Simulation summary

* cubic Cr-Ga compound Cr3Ga (Fm-3m, #225): r2SCAN permittivity at 633 nm (ε1) 8.4, permittivity at 633 nm (ε2) 16
* tetragonal La-Mg-Zn compound LaMg2Zn4 (I4/mmm, #139): r2SCAN permittivity at 633 nm (ε1) -19, permittivity at 633 nm (ε2) 34
* orthorhombic La-Al compound La2Al3 (Cmce, #64): r2SCAN permittivity at 633 nm (ε1) 0.04, permittivity at 633 nm (ε2) 25
* orthorhombic cesium barium tin sulfide (CsBa2SnS4) (Cmcm, #63): r²SCAN+rVV10 permittivity at 633 nm (ε1) 4.0, permittivity at 633 nm (ε2) 0.22